We ran r²SCAN on BeB6C (C2/m) and found that its conventional cell volume (Z = 4) is 226.2 Å³.
We ran r2SCAN+U on Na4NiO4 (P-1) and found that its cell volume V is 232.7 Å³, its number of atoms in the cell is 18 and its volume per atom is 12.93 Å³.
We ran PET-OMat-S (machine-learned potential) on ScAlN₂ (P4̄m2) and found that its unit-cell volume (4 atoms) is 50.34 Å³.
We ran GGA-PBEsol on iron(III) niobate (FeNbO₄) (Pnc2) (remark: not the ground state) and found that its conventional cell volume (12 atoms) is 130.1 Å³ and its volume per atom is 10.84 Å³.
When W2Be2C3 (P63/mmc) is calculated with r²SCAN, the unit cell volume (14 atoms) is 122.2 Å³.
We ran r²SCAN on Pt5ZnP (P4/mmm) and found that its unit cell volume (7 atoms) is 104.9 Å³ and its volume per atom is 14.99 Å³.
When MoSTe (R3m) is calculated with PET-MAD-S 1.6+D3(BJ) (machine-learned potential), the conventional cell volume (hexagonal axes, Z = 3) is 189.1 Å³.
We ran GGA-PBEsol on CdZnSi₂O₆ (R3) and found that its unit cell volume (hexagonal axes) is 293.6 Å³ and its number of formula units Z is 3.
We ran B1WC on cubic lanthanum oxyfluoride (F4̄3m) and found that its volume of the conventional unit cell is 183.5 Å³, its number of atoms in the cell is 12 and its volume per atom is 15.29 Å³.
We ran AM05 on Ba₆SnGeO₂ (Fm3̄m) and found that its cell volume is 1240 Å³ and its number of atoms in the cell is 40.
We ran r2SCANh on Hf8Si(CN2)15N2 (P1) and found that its unit cell volume (Z = 1) is 917.3 Å³.
We ran GGA-PBEsol on Sc₄ZnCdGa₂ (P4/mmm) and found that its unit cell volume is 150.6 Å³ and its number of formula units Z is 1.